Calculated properties

According to r2SCAN meta-GGA, Pd₆NiMo₂ (#69) has a density of electronic states at εF of 0.83 per eV per atom.

At the r2SCAN meta-GGA level, Zn₃PtCa₄ (#25) shows an imaginary dielectric function ε2 (interband only) at 0.5 eV of 83, an imaginary dielectric function ε2 (interband only) at 0.75 eV of 41, an imaginary dielectric function ε2 (interband only) at 1 eV of 25, an imaginary dielectric function ε2 (interband only) at 1.25 eV of 16, an imaginary dielectric function ε2 (interband only) at 1.5 eV of 14 and an imaginary dielectric function ε2 (interband only) at 2 eV of 8.3.

According to r2SCAN meta-GGA, Zr₃AgBa₄O₁₂ (#229) has a density of electronic states at εF of 0.17 per eV per atom.

At the DFT (PBEsol) level, the BiTeS(001) surface (#12) (16.9 Å slab) shows a computed Eg^dir of 0.198 eV.

According to r²SCAN+rVV10, Zn(HSeO₃)₂·2H₂O (#14) has a ΔE_hull of 0.0 meV per atom, a cohesive energy Ec of 3.65 eV per atom and a crystallographic density Dx of 3.43 g/cc. Experiment gives it a density of 3.212 g/cm³ (directly measured density).

At the r²SCAN+rVV10 level, C₁₀H₁₂Br₂O₄ (#14) shows a mean Bader charge on carbon atoms of 0.39 e, a mean Bader charge on hydrogen atoms of 0.10 e, a mean Bader charge on oxygen atoms of -1.18 e and a mean Bader charge on bromine atoms of -0.18 e.

According to HSE06 hybrid DFT, n-type carriers in orthorhombic Mo₃Sc₂O₁₂ has a maximum PF/τ at 300 K of 8.5 ×10¹⁰ W/(m K² s), a maximum PF/τ at 600 K of 13 ×10¹⁰ W/(m K² s) and a maximum PF/τ at 900 K of 15 ×10¹⁰ W/(m K² s).

At the r2SCAN meta-GGA level, Tc₂Y (#194) shows a real part of the dielectric function at 633 nm of -8.3 and an imaginary part of the relative permittivity at 633 nm of 29.